{"formula": "GaAgMgSe3", "sg": "Cm", "xc": "r²SCAN0", "volume of the conventional unit cell [Å³]": 302.5, "number of formula units Z": 2, "volume per atom [Å³]": 25.21}
{"formula": "Cd2CaAs2", "sg": "P-3m1", "xc": "DFT-PBEsol", "volume of the conventional unit cell [Å³]": 117.3, "number of atoms in the cell": 5}
{"formula": "Nb5Ta", "sg": "Cmmm", "xc": "DFT-r2SCAN", "volume of the conventional unit cell [Å³]": 216.4, "number of atoms in the cell": 12}
{"formula": "TiHfPb2O6", "sg": "I4/m", "xc": "DFT-PBE", "volume of the conventional unit cell [Å³]": 266.0, "number of atoms in the cell": 20}
{"formula": "Ti3Te", "sg": "Cmcm", "xc": "DFT-PBEsol", "volume of the conventional unit cell [Å³]": 287.0, "number of formula units Z": 4}
{"formula": "K3I6Br", "sg": "C2/m", "xc": "r²SCAN+rVV10", "volume of the conventional unit cell (Z = 2) [Å³]": 825.4}
{"formula": "GaIr4Ge3", "sg": "Pm", "xc": "DFT-r2SCAN", "volume of the conventional unit cell (Z = 1) [Å³]": 125.7}
{"formula": "Mg3TeO6", "sg": "R3", "xc": "DFT-r2SCAN", "volume of the conventional unit cell (hexagonal axes) [Å³]": 315.3, "number of formula units Z": 3, "volume per atom [Å³]": 10.51}
{"formula": "Sb8Te3", "sg": "R-3m", "xc": "r²SCAN+D4", "volume of the conventional unit cell (hexagonal axes, Z = 3) [Å³]": 1049}
{"formula": "K2NiF6", "sg": "Fm-3m", "xc": "r²SCANh", "volume of the conventional unit cell [Å³]": 518.0, "number of formula units Z": 4, "volume per atom [Å³]": 14.39}
{"formula": "Hf2CSe", "sg": "R3m", "xc": "MACE-MPA-0 (machine-learned potential)", "volume of the conventional unit cell (hexagonal axes, 12 atoms) [Å³]": 191.0, "volume per atom [Å³]": 15.91}
{"formula": "Al2CuAg", "sg": "Pmm2", "xc": "DFT-PBE", "volume of the conventional unit cell [Å³]": 61.45, "number of formula units Z": 1}
{"formula": "Cd5TeS4", "sg": "I-4", "xc": "r²SCAN+rVV10", "volume of the conventional unit cell (20 atoms) [Å³]": 533.6}
{"formula": "CdAl2SnO6", "sg": "P-6m2", "xc": "DFT (LDA)", "volume of the conventional unit cell [Å³]": 118.1, "number of atoms in the cell": 10, "volume per atom [Å³]": 11.81}
{"formula": "Ga2B3N3Sb2", "sg": "Cm", "xc": "DFT-PBE", "volume of the conventional unit cell (Z = 2) [Å³]": 271.5}
{"formula": "InTe", "sg": "Pm-3m", "xc": "PET-MAD-S 1.6 (machine-learned potential)", "volume of the conventional unit cell (Z = 1) [Å³]": 56.92, "volume per atom [Å³]": 28.46}
{"formula": "Mg2CaPAs", "sg": "P3m1", "xc": "PET-MAD-S 1.6 (machine-learned potential)", "volume of the conventional unit cell (Z = 1) [Å³]": 112.0}
{"formula": "Al", "sg": "P-3m1", "xc": "DFT-r2SCAN", "volume of the conventional unit cell [Å³]": 748.8, "number of atoms in the cell": 45}
{"formula": "NbLaBa2O6", "sg": "C2/m", "xc": "r²SCAN+D3(BJ)", "volume of the conventional unit cell [Å³]": 320.8, "number of formula units Z": 2}
{"formula": "CuYOS", "sg": "P4/nmm", "xc": "DFT-PBEsol", "volume of the conventional unit cell (Z = 2) [Å³]": 117.1, "volume per atom [Å³]": 14.64}
{"formula": "Zn6NiIr", "sg": "Pmm2", "xc": "DFT-r2SCAN", "volume of the conventional unit cell (8 atoms) [Å³]": 105.4}
{"formula": "PtZrPb3S7", "sg": "I4mm", "xc": "DFT-PBEsol", "volume of the conventional unit cell [Å³]": 560.3, "number of formula units Z": 2}
{"formula": "PbGeBr2Cl2", "sg": "P1", "xc": "rev-vdW-DF2", "volume of the conventional unit cell [Å³]": 178.4, "number of formula units Z": 1}
{"formula": "LaNiCu2Ga", "sg": "Imm2", "xc": "DFT-r2SCAN", "volume of the conventional unit cell (Z = 2) [Å³]": 171.5, "volume per atom [Å³]": 17.15}